Li4Tb3BiSe8 (R-3m) by r2SCAN meta-GGA (remark: 4f levels left out) -> formation energy relative to the convex hull 4 meV atom⁻¹, crystallographic density D<sub>x</sub> 5.91 g/cm^3, ΔH<sub>f</sub> (incl. SOC) -1.651 eV atom⁻¹
Ba<sub>3</sub>Ce<sub>2</sub>O<sub>9</sub>Pu (P-3m1, no. 164) by r2SCAN meta-GGA -> formation energy relative to the convex hull 46 meV atom⁻¹, cohesive energy of the solid 6.21 eV atom⁻¹, crystallographic density D<sub>x</sub> 6.90 g/cm^3, ΔH<sub>f</sub> (incl. SOC) -3.373 eV atom⁻¹
Rb2NaCeF6 (I4/m) by r2SCAN+U -> formation energy relative to the convex hull 33 meV atom⁻¹, crystallographic density D<sub>x</sub> 4.06 g/cm^3
LiBa2CuAs2 (P-6m2) by r2SCAN+rVV10 -> formation energy relative to the convex hull 18 meV atom⁻¹, cohesive energy of the solid 3.75 eV atom⁻¹, crystallographic density D<sub>x</sub> 5.34 g/cm^3
AgCs<sub>2</sub>O<sub>4</sub>Pt (Amm2, no. 38) by r2SCAN meta-GGA -> formation energy relative to the convex hull 73 meV atom⁻¹, cohesive energy of the solid 3.52 eV atom⁻¹, crystallographic density D<sub>x</sub> 5.38 g/cm^3, ΔH<sub>f</sub> (incl. SOC) -0.873 eV atom⁻¹
NdTaO4 (C2/c) by r2SCAN meta-GGA (remark: 4f levels left out) -> formation energy relative to the convex hull 0.0 meV atom⁻¹, crystallographic density D<sub>x</sub> 8.11 g/cm^3, ΔH<sub>f</sub> (incl. SOC) -3.479 eV atom⁻¹
C<sub>7</sub>H<sub>14</sub>MnO<sub>12</sub> (P-1, no. 2) by r2SCAN+U+rVV10 -> formation energy relative to the convex hull 110 meV atom⁻¹, crystallographic density D<sub>x</sub> 1.91 g/cm^3
Ge<sub>2</sub>NaO<sub>6</sub>V (C2/c, no. 15) by r2SCAN+U -> formation energy relative to the convex hull 0.0 meV atom⁻¹, crystallographic density D<sub>x</sub> 4.52 g/cm^3
LaCoF7 (P21/c) by r2SCAN+U -> formation energy relative to the convex hull 0.0 meV atom⁻¹, crystallographic density D<sub>x</sub> 4.28 g/cm^3
NaO<sub>6</sub>OsYb<sub>2</sub> (Pmn2<sub>1</sub>, no. 31) by r2SCAN meta-GGA -> formation energy relative to the convex hull 22 meV atom⁻¹, cohesive energy of the solid 5.46 eV atom⁻¹, crystallographic density D<sub>x</sub> 8.18 g/cm^3, ΔH<sub>f</sub> (incl. SOC) -2.457 eV atom⁻¹
Ca<sub>2</sub>O<sub>7</sub>Ta<sub>2</sub> (Fd-3m, no. 227) by r2SCAN meta-GGA -> formation energy relative to the convex hull 15 meV atom⁻¹, cohesive energy of the solid 6.95 eV atom⁻¹, crystallographic density D<sub>x</sub> 6.48 g/cm^3, ΔH<sub>f</sub> (incl. SOC) -3.310 eV atom⁻¹
KPd2Te3 (R-3m) by r2SCAN+rVV10 -> formation energy relative to the convex hull 6 meV atom⁻¹, cohesive energy of the solid 3.48 eV atom⁻¹, crystallographic density D<sub>x</sub> 6.02 g/cm^3, ΔH<sub>f</sub> (incl. SOC) -0.583 eV atom⁻¹
CuIS<sub>3</sub> (P1, no. 1) by r2SCAN+rVV10 -> formation energy relative to the convex hull 79 meV atom⁻¹, cohesive energy of the solid 3.01 eV atom⁻¹, crystallographic density D<sub>x</sub> 3.71 g/cm^3, ΔH<sub>f</sub> (incl. SOC) -0.045 eV atom⁻¹
CsPt<sub>2</sub>Se<sub>3</sub> (R-3m, no. 166) by r2SCAN+rVV10 -> formation energy relative to the convex hull 0.0 meV atom⁻¹, cohesive energy of the solid 4.28 eV atom⁻¹, crystallographic density D<sub>x</sub> 7.55 g/cm^3, ΔH<sub>f</sub> (incl. SOC) -0.733 eV atom⁻¹
YScCmSbO<sub>7</sub> (Imma, no. 74) by r2SCAN meta-GGA -> formation energy relative to the convex hull 0.0 meV atom⁻¹, cohesive energy of the solid 6.28 eV atom⁻¹, crystallographic density D<sub>x</sub> 7.17 g/cm^3, net magnetisation 0.00 μB per formula unit, ΔH<sub>f</sub> (incl. SOC) -3.145 eV atom⁻¹
Br<sub>3</sub>NaTl (C2/c, no. 15) by r2SCAN+rVV10 -> formation energy relative to the convex hull 53 meV atom⁻¹, cohesive energy of the solid 2.68 eV atom⁻¹, crystallographic density D<sub>x</sub> 4.92 g/cm^3, ΔH<sub>f</sub> (incl. SOC) -1.071 eV atom⁻¹
C<sub>7</sub>H<sub>8</sub>ClCuN<sub>3</sub>O<sub>2</sub> (P-1, no. 2) by r2SCAN+rVV10 -> formation energy relative to the convex hull 210 meV atom⁻¹, cohesive energy of the solid 4.76 eV atom⁻¹, crystallographic density D<sub>x</sub> 2.09 g/cm^3
Fr<sub>2</sub>HfSe<sub>3</sub> (Cmcm, no. 63) by r2SCAN+rVV10 -> formation energy relative to the convex hull 0.0 meV atom⁻¹, crystallographic density D<sub>x</sub> 6.31 g/cm^3, ΔH<sub>f</sub> (incl. SOC) -1.581 eV atom⁻¹
CeOF$_{2}$ (No. 123) by r2SCAN meta-GGA -> formation energy relative to the convex hull 96 meV atom⁻¹, cohesive energy of the solid 5.94 eV atom⁻¹, crystallographic density D<sub>x</sub> 3.72 g/cm^3
YAgZrS4 (Imma) by r2SCAN meta-GGA -> formation energy relative to the convex hull 0.0 meV atom⁻¹, cohesive energy of the solid 5.18 eV atom⁻¹, crystallographic density D<sub>x</sub> 4.17 g/cm^3
Mg6TiO8 (Fm-3m) by r2SCAN meta-GGA -> formation energy relative to the convex hull 32 meV atom⁻¹, cohesive energy of the solid 5.54 eV atom⁻¹, crystallographic density D<sub>x</sub> 3.57 g/cm^3
C<sub>8</sub>H<sub>16</sub>CoO<sub>12</sub> (P-1, no. 2) by r2SCAN+U+rVV10 -> formation energy relative to the convex hull 83 meV atom⁻¹, crystallographic density D<sub>x</sub> 1.85 g/cm^3
HgLaTe<sub>3</sub>Tl (Cmcm, no. 63) by r2SCAN+rVV10 -> formation energy relative to the convex hull 5 meV atom⁻¹, cohesive energy of the solid 3.41 eV atom⁻¹, crystallographic density D<sub>x</sub> 7.48 g/cm^3, ΔH<sub>f</sub> (incl. SOC) -0.919 eV atom⁻¹
Ca<sub>4</sub>F<sub>10</sub>Mg (I4/m, no. 87) by r2SCAN meta-GGA -> formation energy relative to the convex hull 55 meV atom⁻¹, cohesive energy of the solid 5.36 eV atom⁻¹, crystallographic density D<sub>x</sub> 3.26 g/cm^3